| Crystal | Space group | System | Method | Result |
|---|---|---|---|---|
| CrS2 | R3m | sheet, 2 layers thick | r2SCAN+D3(BJ) | energy of cleavage 0.44 J/m2 |
| Al2Sc6CN | Fm-3m | ε_[111] = +1.2%, uniaxial | PET-OMAD-S (machine-learned potential) | energy relative to the unstrained structure 1.493 meV/atom; uniaxial stress (+ tensile, − compressive) 2.304 GPa |
| Al3AuLa | I4mm | - | DFT (r2SCAN) | ε2^inter(0.5 eV) 13; ε2^inter(0.75 eV) 48; ε2^inter(1 eV) 39; ε2^inter(1.25 eV) 34; ε2^inter(1.5 eV) 29; ε2^inter(2 eV) 24 |
| Ac2O4 | C2/m | - | DFT (r2SCAN) | theoretical electronic band gap 3.70 eV |